Calculated properties

At the r2SCAN+rVV10 level, K2UO3(O2) [Immm] shows a mass per unit volume of 4.96 g/cm^3, an energy relative to the most stable decomposition products of 67 meV atom⁻¹ and an E_coh of 5.22 eV atom⁻¹. At the DFT (r2SCAN) level, ordered Cs0.6Li0.4YO2 [R3m] shows a mass per unit volume of 5.14 g/cm^3, an energy relative to the most stable decomposition products of 48 meV atom⁻¹ and an E_coh of 5.67 eV atom⁻¹. According to DFT (r2SCAN), Mn2Se2S [Fddd] has a mass per unit volume of 4.91 g/cm^3, an energy relative to the most stable decomposition products of 48 meV atom⁻¹, an E_coh of 3.70 eV atom⁻¹ and a D(EF) of 0.29 per eV per atom. According to DFT (r2SCAN), Sr2Lu6O11 [C2/m] has a mass per unit volume of 8.59 g/cm^3, an energy relative to the most stable decomposition products of 52 meV atom⁻¹ and an E_coh of 6.84 eV atom⁻¹. At the DFT (r2SCAN) level, Th2N2S [P-3m1] shows a mass per unit volume of 8.95 g/cm^3 and an energy relative to the most stable decomposition products of -292 meV atom⁻¹. When it is measured, the density is 9.04 g/cm³ (Ce2O2S type, X-ray density, X-ray diffraction). According to DFT (r2SCAN), LiPt2Be [R-3m] has a mass per unit volume of 12.91 g/cm^3, an energy relative to the most stable decomposition products of 181 meV atom⁻¹, an E_coh of 4.75 eV atom⁻¹ and a D(EF) of 0.37 per eV per atom. At the r2SCAN+U+rVV10 level, monoclinic lithium manganese(III) oxide [C2/m] shows a mass per unit volume of 4.28 g/cm^3 and an energy relative to the most stable decomposition products of 13 meV atom⁻¹. Experimentally, LiMnO2 (orthorhombic, Pmmn) has a density of 4.2 g/cm³. According to r2SCAN+rVV10, Zr11Te8 [P2/m] has a mass per unit volume of 7.37 g/cm^3, an energy relative to the most stable decomposition products of 22 meV atom⁻¹, an E_coh of 5.43 eV atom⁻¹ and a D(EF) of 0.47 per eV per atom.